1. Bi2Ir2O7 [Fd-3m]: r²SCAN density of states at the Fermi level 0.37 per eV per atom
2. amorphous Sn47Ga22In22W9 oxide: r2SCAN+rVV10 (remark: a learned potential made the glass) Cahill-Watson-Pohl minimum thermal conductivity at T = 300 K 0.93 W/(m K), high-temperature limit of the Cahill-Pohl minimum thermal conductivity 1.0 W/(m K), P-wave velocity V_P 5.03 km s⁻¹, transverse elastic wave velocity 2.60 km s⁻¹
3. C6H2K2N2O4 [Pnma, no. 62]: r2SCAN+rVV10 ΔE(VB1–VB2) 0.00 eV
4. AsBr8Tl5 [F-43m, no. 216]: r2SCAN+rVV10 shifted to the HSE06 gap long-wavelength refractive index 2.12, clamped-ion dielectric permittivity ε(∞) 4.52, RI at 589 nm 2.33, lowest photon energy with direct absorption coefficient α_dir ≥ 1 μm⁻¹ 2.69 eV, calculated optical absorption onset relative to E_g 0.13 eV, lowest photon energy with direct absorption coefficient α_dir ≥ 10 μm⁻¹ 2.83 eV
5. Ti4Mn3Ir [Pmmm]: r²SCAN E_form -0.39 eV/atom
6. C3O2Ti6 [C2/m, no. 12]: r²SCAN L* 77, color coordinate a* 0.00, yellowness (b*) 11, CIELAB chroma C* 11
7. Sc-Ag-Au compound Sc5AgAu4 [P4/mmm, no. 123]: r²SCAN (remark: metallic, and in good metals electrons carry most of the heat) Pugh's ductility index (B/G) 2.69, longitudinal speed of sound 4.15 km s⁻¹, S-wave velocity V_S 2.07 km s⁻¹, average sound speed v_avg 2.32 km s⁻¹, T_Debye 257 K, glass limit of κ_lat 0.64 W/(m K)
8. BaSnAsO [P63mc]: HSE calculated band-gap energy 0.00 eV
9. wurtzite aluminum nitride [P6_3mc, no. 186], pair made of S on the N site and Ga on the Al site (SN–GaAl): HSE association energy (energy cost of separating the pair) for p-type limit, E_F = E_v 0.13 eV, association energy (energy cost of separating the pair) for E_F = E_v + E_g/2 0.13 eV, association energy (energy cost of separating the pair) for n-type limit, E_F = E_c 0.55 eV, association energy (energy cost of separating the pair) for neutral pair from neutral constituents 0.24 eV
10. Al4CO4 [Cmc21], +1% biaxial strain in the (001) plane: HSE calculated band-gap energy 5.19 eV
11. Sc-Pd-Pt compound ScPdPt2 [P4/mmm, no. 123]: r²SCAN plasma energy ħω_p along a 5.0 eV, Drude plasma energy ħω_p in the c direction 4.5 eV
12. BKN2Na2 [I4/mmm, no. 139]: r²SCAN shear modulus G 9 GPa, Young's modulus E 27 GPa
13. 2H delafossite copper aluminum oxide, O 1s: HSE E_B referred to the valence-band maximum (VBM) 529.16 eV
14. Ag2RuO2F4 [C2/m]: r2SCAN+rVV10 shifted to the HSE06 gap calculated optical absorption onset relative to E_g 0.10 eV, lowest photon energy with direct absorption coefficient α_dir ≥ 10 μm⁻¹ 2.10 eV, theoretical maximum power conversion efficiency of a 0.5 μm thick solar cell from direct absorption 20.1 %
15. FeGa2O4 (iron gallium oxide) [Imma, no. 74]: HSE calculated smallest valence-to-conduction band separation at the same k-point 1.20 eV
16. ordered LaSb0.5As0.5 [R-3m, no. 166]: r²SCAN E_form -1.68 eV/atom